Calculated properties

Within r2SCAN+U shifted to the HSE06 gap, FeGeSbO6 (P42nm) is found to have a zero-frequency electronic refractive index of 2.05, an optical permittivity ε_opt of 4.18, an optical constant n at 589 nm of 2.10, a long-wavelength Δn of 0.102, a 589 nm birefringence of 0.106 and an Abbe number of 24.
Within r²SCAN, Tm6ReO12 (R-3) is found to have a N_V (300 K) of 1e+21 per cm³, an energy separation to the next valence band of the same spin of 1.74 eV and an E_VBM − E_VBM(opposite spin) of 1.82 eV.
Within r2SCAN+rVV10, KCuZrCl6 (P-31c) is found to have a modulus of the copper nuclear quadrupole coupling e²Qq/h of 6.36 MHz, a frequency of the uppermost Cu NQR line of 3.18 MHz, a main component V_zz of the EFG tensor at Zr of -0.54 ×10²¹ V/m², an asymmetry parameter η of the Zr EFG tensor of 0.00, a modulus of the zirconium nuclear quadrupole coupling e²Qq/h of 2.31 MHz and a frequency of the uppermost Zr NQR line of 0.693 MHz.
Ni3Si (Pm-3m) (+1% uniaxial strain along [110]) was studied in HSE06, where its electronic DOS in a window of about ±0.2 eV centered on the Fermi energy equals 0.335 states/eV per atom, its Fermi velocity averaged over the Fermi surface equals 1.957 10⁵ m/s, its energy difference ΔE with respect to the unstrained lattice equals 0.904 meV atom⁻¹ and its uniaxial normal stress (compression negative) equals 2.805 GPa.
cubic LaAlO3 (Pm-3m) (+2% biaxial strain in the (001) plane, other dimensions held) was studied in LDA, where its energy difference ΔE with respect to the unstrained lattice equals 12.30 meV atom⁻¹ and its average in-plane stress (σ_xx + σ_yy)/2 (tensile > 0) equals 9.516 GPa.
Within r2SCAN+rVV10, Hf0.46Al0.26La0.15Zr0.13O1.013N0.522 glass (remark: a learned potential made the glass) is found to have a Cahill minimum lattice thermal conductivity at 300 K of 0.93 W/mK, a Cahill–Pohl κ_min(T → ∞) of 1.0 W/mK, a longitudinal elastic wave speed of 5.19 km/s and a shear wave velocity of 2.68 km/s.
Within M06-SX, CaWO4 (R-3m) is found to have a calculated E_g of 3.64 eV.
Ta2Nb3Hg (Cmmm) was studied in r²SCAN, where its volume per atom equals 18.2 Å³ per atom.
CsK2Au3Bi2 (R-3m) was studied in PBEsol, where its calculated E_g equals 0.71 eV.
Within rev-vdW-DF2, TaPt2S2Se4 (P3m1) is found to have a volume per atom of 20.9 Å³ per atom.
Pd4AgSe (P21/m) was studied in r²SCAN, where its mean Bader charge on palladium atoms equals -0.02 e, its mean Bader charge on silver atoms equals 0.17 e and its mean Bader charge on selenium atoms equals -0.07 e.
Within PBEsol, MnPbSb2O8 (Cmmm) is found to have an electronic DOS in a window of about ±0.4 eV centered on the Fermi energy of 0.178 states/eV per atom, a spin polarization near the Fermi level of 16.01 %, an isotropic shear modulus μ (Hill approximation) of 61.02 GPa, a VRH Young's modulus of 159.2 GPa, a largest single-site spin moment (m_max) of 3.075 μ_B and a Poisson's ratio from the Hill-averaged bulk and shear moduli of 0.304.
Within r²SCAN, PaVO4F (C2/m) is found to have a b-axis hole mass m_h,b of 3.5 m_e and an effective mass of holes at 5° to the a-axis of 26 m_e.
Within HSE06, Ba_Rb in Rb2SrThS4 (P2/m) (Wyckoff position 1e at (0.5, 0.5, 0)) (remark: further charges may be stable) is found to have a transition level ε(0/+1) measured from the VBM of 3.09 eV and a transition level ε(0/+1) measured down from the CBM of 0.11 eV.
Within r²SCAN, ErNiGa (Pnma) is found to have a R(450 nm) of 47 %, a R(550 nm) of 54 %, a R(633 nm) of 57 % and a R(650 nm) of 57 %.
AgZn2 (Cm) was studied in r²SCAN, where its ε_2^inter(0.5 eV) equals 77, its ε_2^inter(0.75 eV) equals 37, its ε_2^inter(1 eV) equals 19, its ε_2^inter(1.25 eV) equals 12, its ε_2^inter(1.5 eV) equals 9.2 and its ε_2^inter(2 eV) equals 18.
MnSb3 (Im-3) was studied in r2SCAN+rVV10, where its partial DOS of Mn 3d states at E_F per eV and Mn atom equals 0.52, its partial DOS of Sb 5s states at E_F per eV and Sb atom equals 0.043 and its partial DOS of Sb 5p states at E_F per eV and Sb atom equals 0.30.
Within Stillinger-Weber (force field), Zn3HgS2Se2 (R3m) is found to have a bulk modulus B of 73 GPa.
Within r²SCAN, Cs2SrCd2O4 (C2/m) is found to have a distance to the convex hull of 0.0 meV atom⁻¹, a cohesive energy (E_coh) of 3.49 eV/atom and a theoretical density of 5.56 g/cc.
Within r²SCAN, Ba3Zn2In3 (Cmcm) is found to have an ε_2^inter(0.5 eV) of 63, an ε_2^inter(0.75 eV) of 26, an ε_2^inter(1 eV) of 22, an ε_2^inter(1.25 eV) of 22, an ε_2^inter(1.5 eV) of 19 and an ε_2^inter(2 eV) of 19.
Within r²SCAN, TiSe (R-3m) is found to have a theoretical density of 6.10 g/cc, a ΔE vs. competing phases of 36 meV atom⁻¹, a cohesive energy (E_coh) of 4.85 eV/atom and a D(E_F) of 0.23 per eV per atom.
Within r2SCAN+rVV10 shifted to the HSE06 gap, SmHCl2 (R3m) is found to have a zero-frequency electronic refractive index of 1.96, an optical permittivity ε_opt of 3.82, an optical constant n at 589 nm of 2.00, a long-wavelength Δn of 0.136, a 589 nm birefringence of 0.153 and an Abbe number of 31.
In_Cd in ordered CdSe0.25S0.75 (R3m) (3a (0, 0, 0)) was studied in HSE06, where its transition level ε(0/+1) measured from the VBM equals 1.69 eV and its transition level ε(0/+1) measured down from the CBM equals 0.02 eV.
Within r2SCAN+U, VOF (C2) is found to have a volume magnetization μ_0M of 0.71 T.